compound	space group	case	theory	remark	result	experimental value
monoclinic TiNb<sub>5</sub>	C2/m	-	r²SCAN	-	imaginary part of the dielectric constant due to interband transitions at 0.5 eV 185; imaginary part of the dielectric constant due to interband transitions at 0.75 eV 80; imaginary part of the dielectric constant due to interband transitions at 1 eV 35; imaginary part of the dielectric constant due to interband transitions at 1.25 eV 23; imaginary part of the dielectric constant due to interband transitions at 1.5 eV 17; imaginary part of the dielectric constant due to interband transitions at 2 eV 15	-
orthorhombic Mn<sub>2</sub>PtAl<sub>3</sub>	Pmmm	spins 90° spiral	HSE	doubtful: it includes the strain energy of another functional's geometry	energy relative to the ferromagnetically initialized state -71.52 meV per Mn atom	-
hexagonal BaZnIn	P-6m2	-	r²SCAN	-	wavelength of the reflectance dip 490 nm; reflectance at the dip 35 %	-
trigonal Zn<sub>2</sub>C	P-3m1	-	PET-MAD-S 1.6 (machine-learned potential)	-	formation enthalpy 0.9 eV per atom	-
PdS2 on WSe2	-	-	r2SCAN+rVV10 with HSE06 band edges	this method failed a lab check: barrier for holes	valence band offset E<sub>v</sub>(WSe<sub>2</sub>) − E<sub>v</sub>(PdS<sub>2</sub>) 0.955 eV	-
tetragonal IrCoPt	I4mm	Ir-site Au (AuIr), 1 in 18	GGA-PBEsol	doubtful	net spin magnetisation per cell 0.159 μ_B	-
rhombohedral Cs<sub>2</sub>NaTi<sub>3</sub>F<sub>12</sub>	R-3m	-	r2SCAN+U shifted to the HSE06 gap	-	photon energy hν at the 1 per micron onset of direct absorption 3.69 eV; calculated blueshift of the absorption onset from the bandgap 0.50 eV; photon energy hν at the 10 per micron onset of direct absorption 8.06 eV; direct optical absorption coefficient α at λ = 589 nm 0.00 per μm; η<sub>max</sub> of an ideal 0.5 μm thick solar cell (direct transitions only) 0.4 %	-
rhombohedral B<sub>6</sub>P	R-3m	-	GGA-PBEsol	-	frequency of the lowest Γ-point optical mode (negative values denote imaginary frequencies) 323.5 cm^-1; isotropic average of the lattice thermal conductivity tensor at 300 K 198.3 W m-1 K-1; phonon thermal conductivity κ<sub>ph</sub> in the plane normal to c at 300 K 208.1 W m-1 K-1; c-axis κ<sub>lat</sub> at 300 K 178.8 W m-1 K-1; average lattice thermal conductivity of the isotopically pure crystal at 300 K 222.8 W m-1 K-1	thermal conductivity 0.38 W/(cm K) (polycrystal, 298 K, impure oligocrystalline sample), thermal conductivity 38 W/(m K) (boron carbide type, polycrystal, 300 K), thermal conductivity 0.38 W/(cm K), or 38 W/(m K) (rhombohedral)